HSE06 hybrid DFT predicts that CdAgAsS₄ (space group I-4, tetragonal) has a volume of the conventional unit cell of 362.3 Å³, a number of formula units Z of 2 and a volume per atom of 25.88 Å³.
r2SCAN meta-GGA gives Zr3MnFe8 (space group R3m) a unit cell volume (hexagonal axes, Z = 3) of 516.6 Å³.
DFT (PBEsol) gives Mn3Co13 (space group Cmm2) (remark: doubtful) a conventional cell volume of 324.6 Å³ and a number of formula units Z of 2.
PET-MAD-S 1.6 (machine-learned potential) predicts that SnCuPdLu (space group F-43m, cubic) has a unit cell volume of 285.9 Å³, a number of formula units Z of 4 and a volume per atom of 17.87 Å³.
DFT (PBEsol) predicts that Rh₅CrV₂ (space group Imm2, orthorhombic) has a unit cell volume of 417.4 Å³, a number of atoms in the cell of 32 and a volume per atom of 13.04 Å³.
r2SCAN+rVV10 gives Sn₃CaSe₄ (space group Pm-3m, cubic) a unit cell volume (8 atoms) of 213.0 Å³.
r2SCAN meta-GGA gives Zr3Nb5Pd2 (space group Amm2) a unit cell volume of 372.7 Å³ and a number of atoms in the cell of 20.
DFT (PBE) predicts that Cd2Sn2S3Te (space group Pmmm) has a unit cell volume of 197.2 Å³ and a number of formula units Z of 1.
r2SCAN+rVV10 gives CuAgBaTe₂ (space group P2₁/c, monoclinic) a volume of the conventional unit cell of 1098 Å³ and a number of formula units Z of 8.
HSE06 hybrid DFT gives FeAsSe (space group P2₁/c, monoclinic) a volume of the unit cell (Z = 4) of 184.5 Å³.
DFT (PBE) gives cubic CsI a unit cell volume (Z = 1) of 101.8 Å³.
PET-MAD-S 1.6 (machine-learned potential) gives SnGa₃Zn₄Sr₂ (space group P-4m2, tetragonal) a unit cell volume (10 atoms) of 210.2 Å³.